formula; space group; case; theory; remark; result
cubic ZnS(100)/cubic CdO(100) heterojunction; -; -; r2SCAN+rVV10 with HSE06 band edges; -; "valence band discontinuity ΔE_v (positive if higher in the film) 0.618 eV; conduction band discontinuity ΔE_c (positive if higher in the film) 3.14 eV"
orthorhombic B6Ca10Ge16O51; Pba2, orthorhombic; -; HSE06+D3; -; E_f -2.39 eV/atom
cubic LiMo3O12Sr4; Im-3m, cubic; -; r2SCAN+U; -; "electron DOS effective mass 1.5 m_0; effective density of states at the conduction band edge at 300 K 4.6e+19 cm^-3; separation between the lowest conduction band and the next one of the same spin 0.00 eV; separation between the spin-up and spin-down conduction band minima 0.22 eV; effective hole mass 4.3 m_0; density-of-states mass m_d* for holes 6.5 m_0"
tetragonal AgI4Mn; I-4, tetragonal; -; r2SCAN+U+rVV10; -; "volume magnetization μ_0M 0.21 T; P(E_F) 100 %"
Sr2ZnAs2; Cmc21; -; HSE06 + spin-orbit coupling; -; "Seebeck coefficient at zero doping and 600 K with 1/τ(E) ∝ DOS(E) -882 μV/K; Seebeck coefficient at zero doping and 900 K with 1/τ(E) ∝ DOS(E) -592 μV/K"
orthorhombic AlBi3S6; Cmc2_1, orthorhombic; -; r2SCAN+rVV10 and r2SCAN; -; "Fröhlich polaron constant α of conduction electrons 1.17; electron polaron binding energy E_p 32 meV; electron polaron mass 0.50 m_0; average LO phonon energy 26 meV"
cubic In2LaMg; Fm-3m, cubic; -; r2SCAN; -; "intraband plasma frequency 5.69 eV; RMS Fermi velocity 8.39 ×10⁵ m/s; ρ_0 × λ 13.2 ×10⁻¹⁶ Ω m²"
cubic CuFeHf2; Fm-3m, cubic; -; r2SCAN; -; "Hf local moment -0.28 μ_B; Fe local moment 1.53 μ_B; Cu local moment -0.07 μ_B"
orthorhombic Cu3Mn2Pt3; Pmmm, orthorhombic; -; r2SCAN; -; "3d-projected electron count per Mn site in the occupied bands 5.5; band center ε_3d − E_F of occupied Mn states -3.11 eV; 5d-projected electron count per Pt site in the occupied bands 9.2; band center ε_5d − E_F of occupied Pt states -3.51 eV; 3d-projected electron count per Cu site in the occupied bands 9.7; band center ε_3d − E_F of occupied Cu states -2.83 eV"
orthorhombic AgS3SnTl; Cmcm, orthorhombic; -; HSEsol; -; "theoretical minimum direct band gap 1.002 eV; median photon energy of the optical transitions 4.067 eV"
monoclinic Ba2LaO6W; C2/m, monoclinic; -; r2SCAN+U; -; "5d-projected electron count per W site in the occupied bands 3.2; tungsten 5d band centre (filled states only, valence band top at zero) -5.12 eV; 2p-projected electron count per O site in the occupied bands 5.0; oxygen 2p band centre (filled states only, valence band top at zero) -3.91 eV"
amorphous TiCuNiNbZr (atomic ratio Ti:Cu:Ni:Nb:Zr = 30:20:20:15:15); -; -; r2SCAN; a learned potential made the glass; Kubo–Greenwood ρ_dc at 300 K 169 uOhm cm
rhombohedral AsHgInSe; R3m, rhombohedral; -; r2SCAN+rVV10; -; "√⟨u_c²⟩ of Hg at 298 K 0.158 Å; u_rms of Hg perpendicular to c at 298 K 0.211 Å; √⟨u_c²⟩ of In at 298 K 0.136 Å; u_rms of In perpendicular to c at 298 K 0.127 Å; √⟨u_c²⟩ of As at 298 K 0.136 Å; u_rms of As perpendicular to c at 298 K 0.116 Å"
Li3VO4; Pmn21; -; r2SCAN; signs depend on the cell's orientation; "electronic part of the linear electro-optic coefficient r13 -0.68 pm/V; electronic part of the linear electro-optic coefficient r51 -0.67 pm/V; electronic part of the linear electro-optic coefficient r42 -0.63 pm/V; electronic part of the linear electro-optic coefficient r33 0.88 pm/V; electronic part of the linear electro-optic coefficient r23 -0.66 pm/V"
rhombohedral Sb2S3 (antimony(III) sulfide); R-3m, rhombohedral; hole transport; r2SCAN + spin-orbit coupling; The undoped crystal's own electrons and holes change the coefficient by 10 μV/K or more up to 10¹⁸ per cm³ at 600 K and up to 10¹⁹ at 900 K, and the second set's often at heavier doping and lower temperature too. Those values hang on the gap, and on giving electrons and holes the same relaxation time. r2SCAN usually makes a gap too narrow. HSE06 gives these bands a gap of 0.70 eV; "maximum power factor per unit relaxation time (PF/τ) at 300 K 25 ×10¹⁰ W/(m K² s); maximum power factor per unit relaxation time (PF/τ) at 600 K 69 ×10¹⁰ W/(m K² s); maximum power factor per unit relaxation time (PF/τ) at 900 K 100 ×10¹⁰ W/(m K² s)"
V2Ag3Zn; P4/mmm; -; HSE06; "not the ground state; doubtful"; theoretical E_gap 0.00 eV
tetragonal Mn9O16Zn3; P-4m2, tetragonal; -; r2SCAN+rVV10, with HSE06's ε∞; -; static dielectric constant ε_0 11.1
orthorhombic SiC (silicon carbide); Pnnm, orthorhombic; neutral V_{Si} defect; r2SCAN; -; total magnetic moment change ΔM upon vacancy formation 0.00 μ_B
cubic AgIn5S8; F-43m, cubic; Ag_{In} defect, 4c site at fractional coordinates (0.25, 0.25, 0.25), growth optimized for forming this defect; r2SCAN with HSE06 band edges; further charges may be stable; "defect formation energy ΔH_D,q (q = +2, E_F = E_V) 1.71 eV; defect formation energy ΔH_D,q (q = +1, E_F = E_V) 1.33 eV; defect formation energy ΔH_D,q (q = 0, E_F = E_V) 1.24 eV; defect formation energy ΔH_D,q (q = -2, E_F = E_V) 2.00 eV"
Na2Ni(AsO4)(CO3); P21/m; -; r2SCAN+U; -; "E_above_hull 40 meV per atom; crystal density 3.30 g cm⁻³"
YZrIrO6; P-31c; -; r2SCAN; -; "4d-projected electron count per Y site in the occupied bands 1.1; yttrium 4d band centre (filled states only, valence band top at zero) -4.02 eV; 4d-projected electron count per Zr site in the occupied bands 1.7; zirconium 4d band centre (filled states only, valence band top at zero) -4.41 eV; 5d-projected electron count per Ir site in the occupied bands 6.3; iridium 5d band centre (filled states only, valence band top at zero) -4.50 eV"
BePbSn2Te4; P2/m; -; PET-OMAD-S (machine-learned potential); -; "Hill-averaged shear modulus G_H 20.36 GPa; aggregate Young's modulus Y (VRH) 53.46 GPa; ν_H 0.313; longitudinal acoustic velocity (polycrystalline average) 3.254 km/s; v_t (polycrystal) 1.698 km/s; Debye temperature Θ_D from the average sound velocity 185.5 K"
MgCoPt2B; P4/mmm; -; PET-OMat-S (machine-learned potential); doubtful: the cell is unstable against strain in DFT; "C11 350.8 GPa; C12 84.07 GPa; C13 85.09 GPa; C33 271.9 GPa; C44 59.77 GPa"
monoclinic Hg2NpO6Pd; C2/m, monoclinic; -; r2SCAN; -; Np spin moment magnitude (with SOC) 0.89 μ_B